Computed values

r2SCAN gives HfScP<sub>2</sub> (space group R-3m) an E_above_hull of 7 meV/atom, a cohesive energy of the solid of 5.87 eV/atom, a Fermi-level density of states of 0.35 per eV per atom, a γ<sub>band</sub> of 3.32 mJ/(mol K²), a mass density of 6.50 g cm⁻³ and an energy of formation including the spin-orbit interaction of -1.574 eV/atom.
r2SCAN predicts that PdAs (space group P6<sub>3</sub>/mmc) has an E_above_hull of 67 meV/atom, a cohesive energy of the solid of 3.78 eV/atom, a Fermi-level density of states of 0.43 per eV per atom, a γ<sub>band</sub> of 2.02 mJ/(mol K²) and a mass density of 8.64 g cm⁻³.
r2SCAN predicts that HfSc<sub>4</sub>N<sub>4</sub> (space group R-3m) has an E_above_hull of 47 meV/atom, a cohesive energy of the solid of 6.53 eV/atom, a Fermi-level density of states of 0.36 per eV per atom, a γ<sub>band</sub> of 7.65 mJ/(mol K²), a mass density of 5.91 g cm⁻³ and an energy of formation including the spin-orbit interaction of -1.907 eV/atom.
r2SCAN predicts that AlCeSi<sub>2</sub> (space group P-3m1) has an E_above_hull of 0.0 meV/atom, a cohesive energy of the solid of 4.75 eV/atom, a Fermi-level density of states of 0.38 per eV per atom, a γ<sub>band</sub> of 3.60 mJ/(mol K²) and a mass density of 4.45 g cm⁻³.
r²SCAN+rVV10 predicts that Pu<sub>2</sub>SbTe (space group P4/mmm) has an E_above_hull of 0.0 meV/atom, a cohesive energy of the solid of 4.42 eV/atom, a Fermi-level density of states of 1.46 per eV per atom, a γ<sub>band</sub> of 13.76 mJ/(mol K²), a mass density of 9.76 g cm⁻³ and an energy of formation including the spin-orbit interaction of -1.190 eV/atom.
r2SCAN gives Sn<sub>2</sub>Cd<sub>2</sub>EuSr (space group P3m1) an E_above_hull of 3 meV/atom, a cohesive energy of the solid of 2.74 eV/atom, a Fermi-level density of states of 0.11 per eV per atom, a γ<sub>band</sub> of 1.50 mJ/(mol K²), a mass density of 6.81 g cm⁻³ and an energy of formation including the spin-orbit interaction of -0.636 eV/atom.
r2SCAN predicts that RhY<sub>2</sub>As<sub>2</sub> (space group P6<sub>3</sub>/mmc) has an E_above_hull of 92 meV/atom, a cohesive energy of the solid of 5.28 eV/atom, a Fermi-level density of states of 0.56 per eV per atom, a γ<sub>band</sub> of 6.65 mJ/(mol K²) and a mass density of 6.51 g cm⁻³.
r2SCAN predicts that Nb4VMo5 (space group P4/mmm) has an E_above_hull of 20 meV/atom, a cohesive energy of the solid of 5.97 eV/atom, a Fermi-level density of states of 0.58 per eV per atom, a γ<sub>band</sub> of 13.8 mJ/(mol K²) and a mass density of 9.25 g cm⁻³.
r2SCAN gives Pd<sub>2</sub>LaSiP (space group I4mm) an E_above_hull of 75 meV/atom, a cohesive energy of the solid of 5.10 eV/atom, a Fermi-level density of states of 0.38 per eV per atom, a γ<sub>band</sub> of 4.45 mJ/(mol K²) and a mass density of 7.61 g cm⁻³.
r2SCAN gives GaAu<sub>4</sub>Cu<sub>2</sub> (space group I4/mmm) an E_above_hull of 40 meV/atom, a cohesive energy of the solid of 3.53 eV/atom, a Fermi-level density of states of 0.31 per eV per atom, a γ<sub>band</sub> of 5.18 mJ/(mol K²), a mass density of 14.17 g cm⁻³ and an energy of formation including the spin-orbit interaction of -0.065 eV/atom.
r2SCAN gives InCu<sub>5</sub> (space group P4/mmm) an E_above_hull of 69 meV/atom, a cohesive energy of the solid of 3.60 eV/atom, a Fermi-level density of states of 0.30 per eV per atom, a γ<sub>band</sub> of 4.20 mJ/(mol K²) and a mass density of 9.12 g cm⁻³.
r2SCAN gives In<sub>2</sub>Pt<sub>3</sub>Sc<sub>2</sub> (space group C2/m) an E_above_hull of 95 meV/atom, a cohesive energy of the solid of 5.20 eV/atom, a Fermi-level density of states of 0.48 per eV per atom, a γ<sub>band</sub> of 7.91 mJ/(mol K²), a mass density of 10.89 g cm⁻³ and an energy of formation including the spin-orbit interaction of -0.899 eV/atom.
r²SCAN+rVV10 predicts that Tl<sub>2</sub>Te<sub>2</sub>Se<sub>3</sub> (space group C2/m) has an E_above_hull of 73 meV/atom, a cohesive energy of the solid of 2.70 eV/atom, a Fermi-level density of states of 0.30 per eV per atom, a γ<sub>band</sub> of 4.97 mJ/(mol K²), a mass density of 6.92 g cm⁻³ and an energy of formation including the spin-orbit interaction of -0.122 eV/atom.
r2SCAN predicts that InSc<sub>3</sub>O (space group Pm-3m) has an E_above_hull of 0.0 meV/atom, a cohesive energy of the solid of 5.08 eV/atom, a Fermi-level density of states of 0.65 per eV per atom, a γ<sub>band</sub> of 7.65 mJ/(mol K²) and a mass density of 5.06 g cm⁻³.
r2SCAN predicts that Ni<sub>3</sub>Ca<sub>2</sub>Ge (space group R-3m) has an E_above_hull of 64 meV/atom, a cohesive energy of the solid of 3.98 eV/atom, a Fermi-level density of states of 0.56 per eV per atom, a γ<sub>band</sub> of 7.86 mJ/(mol K²) and a mass density of 5.72 g cm⁻³.
r2SCAN gives Ta<sub>3</sub>C<sub>2</sub> (space group R-3c) an E_above_hull of 61 meV/atom, a cohesive energy of the solid of 8.47 eV/atom, a Fermi-level density of states of 0.50 per eV per atom, a γ<sub>band</sub> of 5.85 mJ/(mol K²), a mass density of 14.72 g cm⁻³ and an energy of formation including the spin-orbit interaction of -0.655 eV/atom.
r²SCAN+rVV10 gives ordered La<sub>2</sub>SbTe<sub>0.5</sub>S<sub>0.5</sub> (space group Imma) an E_above_hull of 61 meV/atom, a cohesive energy of the solid of 5.32 eV/atom, a Fermi-level density of states of 0.41 per eV per atom, a γ<sub>band</sub> of 3.80 mJ/(mol K²), a mass density of 6.19 g cm⁻³ and an energy of formation including the spin-orbit interaction of -1.810 eV/atom.
r²SCAN+rVV10 predicts that MgAg<sub>2</sub>Cl<sub>5</sub> (space group C2/m) has an E_above_hull of 70 meV/atom, a cohesive energy of the solid of 3.00 eV/atom, a Fermi-level density of states of 0.33 per eV per atom, a γ<sub>band</sub> of 6.32 mJ/(mol K²) and a mass density of 3.73 g cm⁻³.
r2SCAN predicts that ZnNiLa<sub>4</sub> (space group P2<sub>1</sub>/m) has an E_above_hull of 56 meV/atom, a cohesive energy of the solid of 3.81 eV/atom, a Fermi-level density of states of 1.00 per eV per atom, a γ<sub>band</sub> of 14.16 mJ/(mol K²) and a mass density of 6.27 g cm⁻³.
r2SCAN predicts that Zn<sub>6</sub>AgCo (space group P4/mmm) has an E_above_hull of 60 meV/atom, a cohesive energy of the solid of 2.06 eV/atom, a Fermi-level density of states of 0.20 per eV per atom, a γ<sub>band</sub> of 3.76 mJ/(mol K²) and a mass density of 8.43 g cm⁻³.
r2SCAN predicts that YAsSe (space group P4/nmm) has an E_above_hull of 22 meV/atom, a cohesive energy of the solid of 4.81 eV/atom, a Fermi-level density of states of 0.12 per eV per atom, a γ<sub>band</sub> of 0.84 mJ/(mol K²) and a mass density of 6.03 g cm⁻³.
r2SCAN gives NiHfB<sub>4</sub> (space group Pbam) an E_above_hull of 49 meV/atom, a cohesive energy of the solid of 6.53 eV/atom, a Fermi-level density of states of 0.29 per eV per atom, a γ<sub>band</sub> of 4.14 mJ/(mol K²), a mass density of 8.91 g cm⁻³ and an energy of formation including the spin-orbit interaction of -0.565 eV/atom.
r2SCAN gives ZnNi<sub>4</sub>La (space group P-6m2) an E_above_hull of 18 meV/atom, a cohesive energy of the solid of 4.29 eV/atom, a Fermi-level density of states of 0.67 per eV per atom, a γ<sub>band</sub> of 9.54 mJ/(mol K²) and a mass density of 8.36 g cm⁻³.
r2SCAN predicts that AlAu<sub>6</sub>Pd<sub>2</sub> (space group C2/m) has an E_above_hull of 49 meV/atom, a cohesive energy of the solid of 3.83 eV/atom, a Fermi-level density of states of 0.31 per eV per atom, a γ<sub>band</sub> of 6.48 mJ/(mol K²), a mass density of 15.86 g cm⁻³ and an energy of formation including the spin-orbit interaction of -0.235 eV/atom.